Calculated properties

Within r²SCAN, Mg4Pt2AlSi (P-6m2) is found to have a mean Mg Bader volume of 6.3 Å^3, a mean Pt Bader volume of 41.4 Å^3, a mean Al Bader volume of 9.8 Å^3 and a mean Si Bader volume of 20.4 Å^3.
Rb3Na3CrBr8 (C2/m) was studied in r2SCAN+U+rVV10, where its mean Rb Bader volume equals 28.4 Å^3, its mean Na Bader volume equals 9.8 Å^3, its mean Cr Bader volume equals 13.3 Å^3 and its mean Br Bader volume equals 42.0 Å^3.